Calculated properties

Q: What does MACE-MPA-0 (machine-learned potential) give for rhombohedral NiCoRhIr (R3m)?
A: The volume of the unit cell (hexagonal axes) is 155.0 Å³, the number of formula units Z is 3 and the volume per atom is 12.92 Å³.

Q: What does vdW-DF-C09 give for orthorhombic Fe2MgO4 (Cmcm)?
A: The volume of the unit cell (28 atoms) is 263.1 Å³.

Q: What does r2SCAN give for tetragonal W2V2TaSi10 (I4/mmm)?
A: The volume of the unit cell is 398.7 Å³, the number of formula units Z is 2 and the volume per atom is 13.29 Å³.

Task: estimate the r2SCAN result for tetragonal AuFe (P4/mmm).
Answer: volume of the unit cell (2 atoms) 30.08 Å³

Task: estimate the PBEsol result for orthorhombic Sc2Ba2AsP (Imma).
Answer: volume of the unit cell 747.6 Å³, number of formula units Z 4 and volume per atom 31.15 Å³

Q: What does HSEsol give for tetragonal MoNb3Ti4N4 (I4mm)?
A: The volume of the unit cell (Z = 2) is 291.1 Å³ and the volume per atom is 12.13 Å³.

Q: What does r2SCAN give for orthorhombic MgWO4·H2O (Pnma)?
A: The volume of the unit cell is 423.4 Å³, the number of atoms in the cell is 36 and the volume per atom is 11.76 Å³.

Q: What does r2SCAN give for triclinic LiAs3O4Cl2 (P1)?
A: The volume of the unit cell (20 atoms) is 332.6 Å³.

Task: estimate the r²SCAN+rVV10 result for monoclinic MnN2Se2 (C2/m).
Answer: volume of the unit cell 210.5 Å³ and number of formula units Z 2

Q: What does r2SCAN give for monoclinic AlGaMgSe2Te2 (C2)?
A: The volume of the unit cell is 407.8 Å³ and the number of formula units Z is 2.

Q: What does EAM (force field) give for tetragonal Cu2Pt3Mo (P4/mmm)?
A: The volume of the unit cell is 82.88 Å³ and the number of formula units Z is 1.

Task: estimate the r2SCAN result for orthorhombic W5V7 (Cmmm).
Answer: volume of the unit cell (24 atoms) 345.7 Å³